Computed values

| formula | space group | system | functional | mean biaxial stress (tension positive) [GPa] |
|---|---|---|---|---|
| CrIr7 | Fm-3m | -1.5% biaxial strain in the (111) plane | DFT (LDA) | -14.54 |